Computed values

- AlO(OH) (R3m): HSE06+D3 unit cell volume (hexagonal axes) 92.04 Å³, number of atoms in the cell 12
- CoAu4Cu5 (P3m1): SOGGA unit cell volume 137.7 Å³, number of atoms in the cell 10
- K2Ho2PaS6 (C2/m): r2SCAN+rVV10 unit cell volume (22 atoms) 612.3 Å³, volume per atom 27.83 Å³
- Ba$_2$SnB$_2$S$_6$ (P-3, trigonal): r2SCAN unit cell volume (11 atoms) 278.1 Å³
- BaSi2 (P6/mmm): PBEsol unit cell volume (Z = 1) 72.69 Å³
- yttrium zirconium nitride YZrN$_2$ (C2/m, monoclinic): vdW-DF3-opt1 unit cell volume (Z = 2) 103.7 Å³
- Ta$_4$CoNi intermetallic (F222, orthorhombic): PBEsol unit cell volume (Z = 4) 363.0 Å³, volume per atom 15.13 Å³
- Mn$_2$NiAg intermetallic (P4/mmm, tetragonal): PBE unit cell volume 58.00 Å³, number of atoms in the cell 4, volume per atom 14.50 Å³